Calculated properties

r2SCAN meta-GGA run on AgSeF₆ (Fm3̄m) finished: colour CIELAB (L*) = 73, colour CIELAB (a*) = 30, colour CIELAB (b*) = 113, colour CIELAB (C*) = 117
GGA-PBEsol run on ZrTi₂Si₆ (C222) finished: lowest optical phonon at the zone centre (negative if imaginary) = 135.5 cm⁻¹, electron-phonon coupling constant λ = 0.368, electrons' mean free path at 300 K = 7.926 nm
r2SCAN meta-GGA run on In₃Sn₂ (Immm) finished: reflectance (450 nm) = 88 %, reflectance (550 nm) = 84 %, reflectance (633 nm) = 84 %, reflectance (650 nm) = 85 %
r2SCAN+rVV10 with HSE06 band edges run on WSTe on PdSe2 (remark: this method failed a lab check: barrier for holes) finished: hole barrier from the lower sheet into the upper = -1.232 eV
r2SCAN+rVV10 run on C₁₅H₁₃Cl₂NOS (P1̄) finished: electron mass (at 10° from [11−1]) = 1.8 m_e, electron mass (at 28° from [101]) = 3.9 m_e, electron mass (at 25° from the normal to the ac plane) = 9.1 m_e
r2SCAN+rVV10 run on C₁₆H₁₀AgF₆N₄O₂Sb (P1̄) finished: mean electron effective mass = 5.10 m_e
r2SCAN meta-GGA run on KCuZnF₆ (Imma) finished: energy above hull = 9 meV/atom, cohesive energy = 3.60 eV/atom, density = 3.60 g/cm³
Meep, on r2SCAN run on half-Heusler YPtBi finished: wire-grid extinction ratio at 193 nm = 21.0 dB, wire-grid transmittance at 193 nm = 34 %
r2SCAN+rVV10 run on GaAlSi₂As₂ (P6₃mc) finished: hole mass in the heaviest direction = 0.83 mₑ, holes' distance to the next band at their edge = 0.00 eV, holes' least distance to the next band, among the states near their edge = 0.00 eV, distance from the holes' edge to the other spin's = 0.00 eV
r2SCAN meta-GGA run on Ba₂TiNbO₆ (I4₁/amd) finished: net magnetic moment = 0.00 μB/atom
HSE06 hybrid DFT run on Nb3Ni5Sb5 (P1), Mn substituting for Nb (site 1 of 2), 1 in 6 (remark: doubtful: the moment doesn't fit the electron count, so bands are partly filled on this k-mesh) finished: computed gap between filled and empty levels = 0.000 eV, net spin moment of the cell = 3 μB, largest spin moment on one atom = 4.169 μB
r2SCAN+U run on Ca2TiTaO6 (P21/m) finished: electrons per atom (filled shells, Ti 3d) = 2.1, band centre from the valence band top (filled shells, Ti 3d) = -3.38 eV, electrons per atom (filled shells, Ta 5d) = 2.4, band centre from the valence band top (filled shells, Ta 5d) = -6.50 eV, electrons per atom (filled shells, O 2p) = 5.1, band centre from the valence band top (filled shells, O 2p) = -4.86 eV
HSE06 hybrid DFT run on Ba₃Sr₃Pb₂SbGe₃ (C2) finished: density of states within about 0.4 eV of the Fermi level = 0.426 states/eV per atom
r2SCAN meta-GGA run on Hf₂FeNiBi₂ (I4̄2d) finished: energy above hull = 69 meV/atom, cohesive energy = 4.67 eV/atom, density = 12.53 g/cm³, formation energy with spin-orbit coupling = -0.187 eV/atom
r2SCAN meta-GGA run on Hf₀.₈₇₅Mo₀.₁₂₅O₂ (P2₁/c), configurationally random alloy finished: mean nearest neighbour distances (Hf–O) = 2.14 Å, mean nearest neighbour distances (Mo–O) = 2.11 Å
r2SCAN meta-GGA run on LiPrSb (P4/nmm) finished: formation energy = -1.05 eV/atom
r2SCAN meta-GGA run on Sr₂AuAl₃ (Fmmm) finished: interband ε2 (3 eV) = 9.3, interband ε2 (5 eV) = 4.8
r2SCAN+rVV10 run on CsGdMgTe₃ (Cmcm) finished: energy above hull = 0.0 meV/atom, cohesive energy = 3.85 eV/atom, density = 5.14 g/cm³, formation energy with spin-orbit coupling = -1.447 eV/atom
r2SCAN meta-GGA run on FeB2 (Pmmn) finished: elastic constant (C11) = 402 GPa, elastic constant (C12) = 221 GPa, elastic constant (C13) = 122 GPa, elastic constant (C22) = 505 GPa, elastic constant (C23) = 91.9 GPa, elastic constant (C33) = 749 GPa
r2SCAN+rVV10 run on C₁₀H₁₄B₂Cl₄MnN₂O₄ (P1̄) finished: formation energy = -0.66 eV/atom
r2SCAN meta-GGA run on BiMgO₂F (P2₁/m) finished: electron mass (along b) = 0.75 m_e, electron mass (at 4° from [10−1]) = 1.0 m_e, electron mass (at 27° from [101]) = 3.0 m_e
r2SCAN+D3(BJ)-ATM run on Hg2ZnTe3 (P3m1), (11-20) surface, 6.7 Å film finished: surface ionization energy = 5.20 eV
r2SCAN+rVV10 run on ScAl₃ (111) on a NiSb (101̄0) substrate finished: work of separation = 1.48 J/m², shortest distance across = 2.73 Å, contact potential = -0.40 eV
r2SCAN+U run on TlMnF₄ (C2/c) (remark: without LO-TO splitting) finished: highest zone-center phonon frequency = 589 cm-1
HSE06+SOC run on BaZnV2O7 (P21/c), electrons (remark: The electrons are so heavy that they may hop rather than move in bands, which the calculation assumes) finished: Seebeck coefficient at 900 K (doping 1e+18 per cm³) = -812 μV/K, Seebeck coefficient at 900 K (doping 1e+19 per cm³) = -614 μV/K, Seebeck coefficient at 900 K (doping 1e+20 per cm³) = -415 μV/K, Seebeck coefficient at 900 K (doping 1e+21 per cm³) = -214 μV/K
r2SCAN meta-GGA run on Y₅As₄S (Immm) finished: bulk modulus = 84 GPa
r2SCAN meta-GGA run on Ba2La2Cu2Ti2O11 (P4/mmm) finished: electron mass (in the ab plane) = 0.67 m_e, electron mass (along c) = 42 m_e
r2SCAN meta-GGA run on AgMn2InS4 (I-42m) finished: nearest neighbours (Mn–S) = 2.41 Å, nearest neighbours (In–S) = 2.47 Å, nearest neighbours (Ag–S) = 2.55 Å
r2SCAN+rVV10 run on Cd₃PCl₃ (P3̄m1) finished: electron density of states mass = 0.28 m_e, effective density of conduction states at 300 K = 3.7e+18 per cm³, distance to the next conduction band = 1.34 eV, hole mass = 22 m_e, hole density of states mass = 21 m_e, effective density of valence states at 300 K = 2.5e+21 per cm³
HSE06+BSE run on LuScO₄ (Cm) (remark: doubtful) finished: binding energy of the lowest direct exciton = 1.377 eV, energy of the lowest bright exciton = 4.142 eV, refractive index at 589 nm with excitons = 2.090
r2SCAN meta-GGA run on Sc₅Al (Cmmm) finished: bulk modulus = 62 GPa
r2SCAN+rVV10 run on BaSm₂Se₄ (Pnma) (remark: 4f levels left out) finished: energy above hull = 0.0 meV/atom, density = 6.01 g/cm³; vs lab value: density 6 g/cm³ (CaFe2O4 type, pycnometry)